DFT results

| Compound | Space group | Functional | Remark | Result |
|---|---|---|---|---|
| Ag6 In1 N1 O11 | Fmm2, no. 42 | r2SCAN | - | energy above hull (E$_{hull}$) 0.0 meV per atom; E$_{coh}$ per atom 3.34 eV atom⁻¹; N(E$_F$) 0.35 per eV per atom; unrenormalised electronic heat capacity coefficient 15.8 mJ/(mol K²); density ρ 6.53 g cm⁻³ |
| hexagonal CoNiP | P-62m | r2SCAN | - | energy above hull (E$_{hull}$) 0.0 meV per atom; E$_{coh}$ per atom 4.76 eV atom⁻¹; N(E$_F$) 0.28 per eV per atom; unrenormalised electronic heat capacity coefficient 1.98 mJ/(mol K²); density ρ 7.81 g cm⁻³ |
| ZrPd2Pt | Cmcm | r2SCAN | - | energy above hull (E$_{hull}$) 0.0 meV per atom; E$_{coh}$ per atom 5.84 eV atom⁻¹; N(E$_F$) 0.28 per eV per atom; unrenormalised electronic heat capacity coefficient 2.64 mJ/(mol K²); density ρ 12.86 g cm⁻³; heat of formation with spin-orbit effects included -0.932 eV atom⁻¹ |
| Gd4 N3 O1 | Cmmm, no. 65 | r2SCAN | - | energy above hull (E$_{hull}$) 0.0 meV per atom; E$_{coh}$ per atom 6.32 eV atom⁻¹; N(E$_F$) 0.16 per eV per atom; unrenormalised electronic heat capacity coefficient 3.04 mJ/(mol K²); density ρ 9.43 g cm⁻³ |
| Pd14 Sc1 Te1 | P4/mmm, no. 123 | r2SCAN | - | energy above hull (E$_{hull}$) 34 meV per atom; E$_{coh}$ per atom 4.26 eV atom⁻¹; N(E$_F$) 0.89 per eV per atom; unrenormalised electronic heat capacity coefficient 33.8 mJ/(mol K²); density ρ 11.14 g cm⁻³; heat of formation with spin-orbit effects included -0.275 eV atom⁻¹ |
| Co1 Ga3 Y3 | C2/m, no. 12 | r2SCAN | - | energy above hull (E$_{hull}$) 42 meV per atom; E$_{coh}$ per atom 4.27 eV atom⁻¹; N(E$_F$) 0.59 per eV per atom; unrenormalised electronic heat capacity coefficient 9.66 mJ/(mol K²); density ρ 5.88 g cm⁻³ |
| Mn3 O24 P6 V1 | R3, no. 146 | r2SCAN+U | - | energy above hull (E$_{hull}$) 56 meV per atom; N(E$_F$) 0.39 per eV per atom; unrenormalised electronic heat capacity coefficient 30.9 mJ/(mol K²); density ρ 3.19 g cm⁻³ |
| ZrHg | P4/mmm | r2SCAN | - | energy above hull (E$_{hull}$) 0.0 meV per atom; N(E$_F$) 0.55 per eV per atom; unrenormalised electronic heat capacity coefficient 2.58 mJ/(mol K²); density ρ 11.35 g cm⁻³; heat of formation with spin-orbit effects included -0.318 eV atom⁻¹ |
| Ge1 La5 Zn4 | P4/mmm, no. 123 | r2SCAN | - | energy above hull (E$_{hull}$) 72 meV per atom; E$_{coh}$ per atom 3.36 eV atom⁻¹; N(E$_F$) 0.93 per eV per atom; unrenormalised electronic heat capacity coefficient 22.0 mJ/(mol K²); density ρ 6.42 g cm⁻³ |
| Cr1 Ti1 V1 W1 | F$\bar{4}$3m, no. 216 | r2SCAN | - | energy above hull (E$_{hull}$) 100 meV per atom; E$_{coh}$ per atom 5.14 eV atom⁻¹; N(E$_F$) 0.88 per eV per atom; unrenormalised electronic heat capacity coefficient 8.28 mJ/(mol K²); density ρ 9.70 g cm⁻³; heat of formation with spin-orbit effects included 0.064 eV atom⁻¹ |
| In2 La2 Mg1 | C2/m, no. 12 | r2SCAN | - | energy above hull (E$_{hull}$) 35 meV per atom; E$_{coh}$ per atom 3.43 eV atom⁻¹; N(E$_F$) 0.55 per eV per atom; unrenormalised electronic heat capacity coefficient 6.50 mJ/(mol K²); density ρ 5.82 g cm⁻³ |
| Au2 Pd7 | P$\bar{3}$1m, no. 162 | r2SCAN | - | energy above hull (E$_{hull}$) 17 meV per atom; E$_{coh}$ per atom 3.98 eV atom⁻¹; N(E$_F$) 1.09 per eV per atom; unrenormalised electronic heat capacity coefficient 23.22 mJ/(mol K²); density ρ 13.54 g cm⁻³; heat of formation with spin-orbit effects included -0.040 eV atom⁻¹ |
| Cu1 Sb2 Tb1 | P4/nmm, no. 129 | r2SCAN | 4f levels left out | energy above hull (E$_{hull}$) 0.0 meV per atom; N(E$_F$) 0.30 per eV per atom; unrenormalised electronic heat capacity coefficient 2.84 mJ/(mol K²); density ρ 8.47 g cm⁻³; heat of formation with spin-orbit effects included -0.718 eV atom⁻¹ |
| Cd1 Rb1 Sb1 | P4/nmm, no. 129 | r2SCAN+rVV10 | - | energy above hull (E$_{hull}$) 0.0 meV per atom; E$_{coh}$ per atom 2.16 eV atom⁻¹; N(E$_F$) 0.07 per eV per atom; unrenormalised electronic heat capacity coefficient 0.48 mJ/(mol K²); density ρ 5.27 g cm⁻³; heat of formation with spin-orbit effects included -0.510 eV atom⁻¹ |
| Ga1 Ni5 Pt6 | Immm, no. 71 | r2SCAN | - | energy above hull (E$_{hull}$) 7 meV per atom; E$_{coh}$ per atom 5.25 eV atom⁻¹; N(E$_F$) 0.88 per eV per atom; unrenormalised electronic heat capacity coefficient 25.0 mJ/(mol K²); density ρ 15.91 g cm⁻³; heat of formation with spin-orbit effects included -0.223 eV atom⁻¹ |
| Ba1 Ca1 La2 Pt1 | P4/mmm, no. 123 | r2SCAN | - | energy above hull (E$_{hull}$) 83 meV per atom; E$_{coh}$ per atom 4.01 eV atom⁻¹; N(E$_F$) 0.93 per eV per atom; unrenormalised electronic heat capacity coefficient 10.95 mJ/(mol K²); density ρ 5.40 g cm⁻³; heat of formation with spin-orbit effects included -0.461 eV atom⁻¹ |
| Ni2InTe3 | P-3m1 | r2SCAN+rVV10 | - | energy above hull (E$_{hull}$) 16 meV per atom; E$_{coh}$ per atom 3.60 eV atom⁻¹; N(E$_F$) 0.40 per eV per atom; unrenormalised electronic heat capacity coefficient 5.70 mJ/(mol K²); density ρ 7.59 g cm⁻³; heat of formation with spin-orbit effects included -0.262 eV atom⁻¹ |
| Ge2 Ru1 Sc6 | P$\bar{6}$2m, no. 189 | r2SCAN | - | energy above hull (E$_{hull}$) 38 meV per atom; E$_{coh}$ per atom 4.92 eV atom⁻¹; N(E$_F$) 0.53 per eV per atom; unrenormalised electronic heat capacity coefficient 11.25 mJ/(mol K²); density ρ 4.66 g cm⁻³ |
| Ir1 O6 Pd1 Rb1 | P312, no. 149 | r2SCAN | - | energy above hull (E$_{hull}$) 77 meV per atom; E$_{coh}$ per atom 3.98 eV atom⁻¹; N(E$_F$) 0.35 per eV per atom; unrenormalised electronic heat capacity coefficient 7.47 mJ/(mol K²); density ρ 5.42 g cm⁻³; heat of formation with spin-orbit effects included -0.775 eV atom⁻¹ |
| Ag2 La5 Sn1 | I4/mcm, no. 140 | r2SCAN | - | energy above hull (E$_{hull}$) 12 meV per atom; E$_{coh}$ per atom 3.98 eV atom⁻¹; N(E$_F$) 1.00 per eV per atom; unrenormalised electronic heat capacity coefficient 18.96 mJ/(mol K²); density ρ 6.81 g cm⁻³; heat of formation with spin-orbit effects included -0.404 eV atom⁻¹ |
| Li4 S8 Th1 Y3 | R$\bar{3}$m, no. 166 | r2SCAN | - | energy above hull (E$_{hull}$) 36 meV per atom; E$_{coh}$ per atom 5.06 eV atom⁻¹; N(E$_F$) 0.23 per eV per atom; unrenormalised electronic heat capacity coefficient 8.6 mJ/(mol K²); density ρ 3.93 g cm⁻³; heat of formation with spin-orbit effects included -2.046 eV atom⁻¹ |
| Ag3 F10 Fr4 | I4/mmm, no. 139 | r2SCAN | - | energy above hull (E$_{hull}$) 17 meV per atom; N(E$_F$) 0.22 per eV per atom; unrenormalised electronic heat capacity coefficient 8.7 mJ/(mol K²); density ρ 7.06 g cm⁻³; heat of formation with spin-orbit effects included -2.125 eV atom⁻¹ |
| Sb1 Y1 Zr1 | P4/nmm, no. 129 | r2SCAN+rVV10 | - | energy above hull (E$_{hull}$) 0.0 meV per atom; E$_{coh}$ per atom 5.35 eV atom⁻¹; N(E$_F$) 0.69 per eV per atom; unrenormalised electronic heat capacity coefficient 4.89 mJ/(mol K²); density ρ 6.61 g cm⁻³; heat of formation with spin-orbit effects included -0.972 eV atom⁻¹ |
| Ca1 P5 | P2$_1$/m, no. 11 | r2SCAN | - | energy above hull (E$_{hull}$) 61 meV per atom; E$_{coh}$ per atom 3.62 eV atom⁻¹; N(E$_F$) 0.28 per eV per atom; unrenormalised electronic heat capacity coefficient 3.96 mJ/(mol K²); density ρ 2.61 g cm⁻³ |